DFT results

Task: estimate the DFT (r2SCAN) result for ScMgCu2 (Fm-3m).
Answer: reflectance dip wavelength 520 nm and reflectance at the dip minimum 37 %